interface of Al$_{0.625}$Ga$_{0.375}$N with Al$_{0.0625}$Ga$_{0.9375}$N (substrate: AlN(0001))
functional: HSE06+SOC
remark: this method failed a lab check: barrier for holes
valence band offset of Al$_{0.625}$Ga$_{0.375}$N with respect to Al$_{0.0625}$Ga$_{0.9375}$N: -0.544 eV

interface of LaAl$_{0.75}$Sc$_{0.25}$O$_{3}$ with SrTi$_{0.25}$Ge$_{0.75}$O$_{3}$ (substrate: SrTi$_{0.25}$Ge$_{0.75}$O$_{3}$(001))
functional: a dielectric-dependent hybrid+SOC
valence band offset of LaAl$_{0.75}$Sc$_{0.25}$O$_{3}$ with respect to SrTi$_{0.25}$Ge$_{0.75}$O$_{3}$: -0.038 eV
theoretical band gap E$_{g}$ of LaAl$_{0.75}$Sc$_{0.25}$O$_{3}$: 5.736 eV
theoretical band gap E$_{g}$ of SrTi$_{0.25}$Ge$_{0.75}$O$_{3}$: 4.438 eV